Simulation summary

Formula & Symmetry & Method & B/G ratio & Longitudinal sound velocity v$_{L}$ [km/s] & S-wave velocity V$_{S}$ [km/s] & Debye-averaged speed of sound [km/s] & Debye characteristic temperature [K] & κ$_{L}$,min [W/m-K] \\
\hline
Bi$_{4}$MgO$_{8}$ & P$\bar{1}$, no. 2 & r²SCAN & 2.04 & 4.18 & 2.28 & 2.54 & 305 & 0.79 \\
YScO3 & Pnma & r²SCAN & 1.99 & 7.77 & 4.26 & 4.75 & 613 & 1.7 \\